| compound | space group | functional | remark | result |
|---|---|---|---|---|
| As3SSc4 | #166 | r2SCAN | - | unit cell volume (hexagonal axes, 24 atoms) 475.9 Å³ |
| Au4SbSr | #216 | HSE06 | - | cell volume (Z = 4) 521.2 Å³ |
| Ba3Cu2Zn4 | #187 | r2SCAN | - | cell volume (18 atoms) 486.2 Å³ |
| C15 Co2Ti | #227 | HISS+SOC | - | cell volume V 279.6 Å³; number of atoms in the cell 24 |
| Cu4Sn4Ti3 | #215 | r2SCAN | - | unit-cell volume 213.5 Å³; number of atoms in the cell 11 |
| AgF2K | #51 | PET-MAD-S 1.6 (machine-learned potential) | - | unit-cell volume 131.0 Å³; number of atoms in the cell 8 |
| MnCoNi2 | Pmmm | PBEsol | - | unit cell volume 42.61 Å³; number of atoms in the cell 4; volume per atom 10.65 Å³ |
| GaMoTa | #107 | rSCAN | - | volume of the unit cell (6 atoms) 96.87 Å³ |
| Mo3O12Te | #6 | rev-vdW-DF2 | - | unit cell volume 200.7 Å³; number of formula units Z 1; volume per atom 12.54 Å³ |
| S2Sb5Se5 | #12 | PBEsol | - | unit cell volume 619.8 Å³; number of atoms in the cell 24 |
| TaCr4Al3 | P4/mmm | HSE06 | - | conventional cell volume 117.3 Å³; number of formula units Z 1; volume per atom 14.66 Å³ |
| Al2N5Sc2Y | #160 | CHGNet 0.3.0 (machine-learned potential) | - | unit cell volume (hexagonal axes) 328.7 Å³; number of atoms in the cell 30; volume per atom 10.96 Å³ |
| CrF5Ti | #15 | r²SCAN+U+rVV10 | - | volume of the unit cell (Z = 4) 359.5 Å³ |
| In4N3Sb | #160 | GFN1-xTB (tight binding) | doubtful: this method may have relaxed the cell to another structure than the given one | volume of the unit cell (hexagonal axes) 444.3 Å³; number of formula units Z 3; volume per atom 18.51 Å³ |
| HfMgTe4Tl2 | #125 | vdW-DF2 | - | volume of the unit cell (16 atoms) 616.3 Å³; volume per atom 38.52 Å³ |
| F4FeLi | #152 | r²SCAN+U | - | volume of the unit cell 263.5 Å³; number of formula units Z 3; volume per atom 14.64 Å³ |
| lithium tetraselenophosphate | #121 | r²SCAN+D3(BJ) | - | volume of the conventional unit cell 357.4 Å³; number of formula units Z 2 |
| ordered Na0.5Li1.5BeS2 | #8 | optPBE-vdW | - | volume of the conventional unit cell (20 atoms) 318.8 Å³ |
| Pb4Sn2S3Se3 | Cm | LDA | - | unit cell volume 616.7 Å³; number of atoms in the cell 24 |
| NPdTi3 | #140 | r2SCAN | - | cell volume (Z = 4) 273.2 Å³ |
| B2PSb | #160 | OFR2 | - | cell volume (hexagonal axes) 178.3 Å³; number of atoms in the cell 12 |
| Al2CoO8Se | #65 | PBEsol | - | unit cell volume 215.3 Å³; number of atoms in the cell 24 |
| MnAlSi2 | Cmcm | r2SCAN | - | volume of the unit cell 488.0 Å³; number of formula units Z 8 |
| Pd3Pt3Ta2 | #47 | HSE06 | - | unit cell volume (8 atoms) 122.2 Å³ |
| CaSnO3 | Imma | r2SCAN | - | volume of the conventional unit cell 250.4 Å³; number of formula units Z 4 |
| KRuS3 | #166 | B3PW91 | - | unit cell volume (hexagonal axes) 709.6 Å³; number of atoms in the cell 30 |
| MoN2H2 | R3m | vdW-DF3-opt2 | - | unit-cell volume (hexagonal axes) 120.0 Å³; number of formula units Z 3; volume per atom 8.000 Å³ |
| anti-CdI2-type dititanium oxide | #164 | MS0 | - | unit cell volume 36.60 Å³; number of atoms in the cell 3 |
| RuIrO4 | Pmn21 | PBEsol | - | unit-cell volume 125.4 Å³; number of formula units Z 2 |
| Hf5Rh6Sc | #65 | r2SCAN | - | unit-cell volume 411.6 Å³; number of formula units Z 2 |
| Cu12Li2Ni2Te15 | #6 | PBEsol | - | unit cell volume (31 atoms) 677.4 Å³ |
| AsFeTi | #189 | PBEsol | - | cell volume V 126.7 Å³; number of atoms in the cell 9 |